Rb₂PtCl₆(110) (Fm3̄m)/GaAs(110) (F4̄3m) heterostructure by r2SCAN+rVV10 with HSE06 band edges -> VBO (Rb₂PtCl₆ relative to GaAs) -1.60 eV, CBO (Rb₂PtCl₆ relative to GaAs) 0.110 eV
BaF₂(111) (Fm3̄m)/ScAl₃N₄(010) (Cm) [wurtzite (11-20)] heterostructure by r2SCAN+rVV10 with HSE06 band edges -> VBO (BaF₂ relative to ScAl₃N₄) -4.39 eV, CBO (BaF₂ relative to ScAl₃N₄) -0.596 eV
Ar(110) (Fm3̄m)/Gd₂O₃(110) (Ia3̄) heterostructure by r2SCAN+rVV10 with HSE06 band edges (remark: 4f levels left out) -> VBO (Ar relative to Gd₂O₃) -5.54 eV, CBO (Ar relative to Gd₂O₃) -0.52 eV
Sr₃As₄(110) (Fdd2)/MgGeP₂(001) (I4̄2d) heterostructure by r2SCAN+rVV10 with HSE06 band edges -> VBO (Sr₃As₄ relative to MgGeP₂) 0.15 eV, CBO (Sr₃As₄ relative to MgGeP₂) -0.80 eV
CaB₂O₄(101) (Pbcn)/P(010) (Cmce) heterostructure by r2SCAN+rVV10 with HSE06 band edges -> VBO (CaB₂O₄ relative to P) -3.80 eV, CBO (CaB₂O₄ relative to P) 3.03 eV
NaI(110) (Fm3̄m)/ZrSe₃(001) (P2₁/m) heterostructure by r2SCAN+rVV10 with HSE06 band edges -> VBO (NaI relative to ZrSe₃) -0.348 eV, CBO (NaI relative to ZrSe₃) 3.17 eV
AgAlS₂(101) (I4̄2d)/SrZrO₃(100) (Pm3̄m) heterostructure by r2SCAN+rVV10 with HSE06 band edges -> VBO (AgAlS₂ relative to SrZrO₃) 1.35 eV, CBO (AgAlS₂ relative to SrZrO₃) -0.304 eV
ZnTe(110) (F4̄3m)/ZrO₂(110) (Fm3̄m) heterostructure by r2SCAN+rVV10 with HSE06 band edges -> VBO (ZnTe relative to ZrO₂) 2.58 eV, CBO (ZnTe relative to ZrO₂) -0.38 eV
SrH₂(011) (Pnma)/CuGaSe₂(101) (I4̄2d) heterostructure by r2SCAN+rVV10 with HSE06 band edges -> VBO (SrH₂ relative to CuGaSe₂) -1.55 eV, CBO (SrH₂ relative to CuGaSe₂) 1.30 eV
P63mc AlN(11-20) on Fd-3m Si(110) by r2SCAN+rVV10 with HSE06 band edges (remark: this method missed its lab check) -> VBO (AlN relative to Si) -2.83 eV, CBO (AlN relative to Si) 1.70 eV; vs expt.: the interface of Si with AlN: valence band offset 2.8 eV (in size, film, XPS), conduction band offset 2.3 eV (AlN's edge is the higher, film, evaluated from XPS band alignment)
Cmc21 Ge2ON2(100) on Cmcm Ta3N5(001), fit 3 by r2SCAN+rVV10 with HSE06 band edges -> VBO (Ge₂ON₂ relative to Ta₃N₅) -0.428 eV, CBO (Ge₂ON₂ relative to Ta₃N₅) 1.80 eV
Ge₂As₂Te₅(0001) (P3̄m1)/BaAl₂O₄(0001) (P6₃22) heterostructure by r2SCAN+rVV10 with HSE06 band edges -> VBO (Ge₂As₂Te₅ relative to BaAl₂O₄) 2.31 eV, CBO (Ge₂As₂Te₅ relative to BaAl₂O₄) -2.88 eV